Calculated properties

| compound | space group | system | method | remark | result |
|---|---|---|---|---|---|
| Sc3SiS2 | Immm | under biaxial strain of +1% in the (001) plane | HSE06 hybrid DFT | - | atomic volume 18.8 Å3/atom |
| Pm-3m ErMg(110) on C2/c SrAl4O7(001) | - | - | r2SCAN+rVV10 with HSE06 band edges | this method failed a lab check: a barrier's change between two metals on one substrate; 4f levels left out | Schottky barrier to the conduction band 1.05 eV; Schottky barrier to the valence band 4.54 eV |